First-principles data

Compound; Symmetry; Functional; Remark; net magnetisation [μB per formula unit]
SnZn2Co; P42/mnm, No. 136; r2SCAN+rVV10; -; 0.00
TeCl; C2/m, No. 12; rev-vdW-DF2; -; 0.00
Ca3AuN; Pm-3m; GGA-PBEsol; -; 0.00
MgLu2Se4; C2/m, No. 12; r2SCAN+rVV10; -; 0.00
TlCu27I28; P3; r2SCAN+rVV10; -; 0.00
Ir2NpSi2; P4/nmm, No. 129; r²SCAN; -; 0.00
DyFeCo4; P-6m2; GGA-PBEsol; another spin order may be lower; 12.69
LuNi2In4; Pnma; GGA-PBE; -; 0.00
Hf10TlGa3C6Bi; P3m1, No. 156; r²SCAN; -; 0.00
Sr2LuTaO6; I4/m; r²SCAN; -; 0.00
AuPS4; P-1, No. 2; GGA-PBE; -; 0.00
orthorhombic lead(II) oxide; -; r2SCAN+rVV10; -; 0.00
AuAgRh2P4O16; C2/m, No. 12; HSE; -; 0.00
BaAg2SiTe4; I-42m; r2SCAN+rVV10; -; 0.00
TlGaF6; R-3; r2SCAN+rVV10; -; 0.00
Na4Ba5Pb2Sb4; P-3m1; optB86b-vdW; -; 0.00
CdCrO4; Cmcm; r²SCAN; -; 0.00
Pd23Fe30; R-3, No. 148; r²SCAN; -; 96.11
TlKSe; R3m, No. 160; r2SCAN+rVV10; -; 0.00
Ga2CoMn; Fm-3m, No. 225; LDA; -; 1.31
Fe9PtSn2; Cmmm; GGA-PBEsol; another spin order may be lower; 21.06
Co3Ni; P63/mmc; SCAN+rVV10; -; 5.99
Mn2YSi2; Fmmm, No. 69; r²SCAN; another spin order may be lower; 4.46
MnCoCaGe2; I-4m2, No. 119; GGA-PBEsol; -; 2.36